Simulation summary

Sr₅FeMo₄O₁₅ (space group P1, #1) / r²SCAN+U / K_0 169 GPa
TiCuSn₂ (space group P4/nmm, #129) / r2SCAN meta-GGA / K_0 99 GPa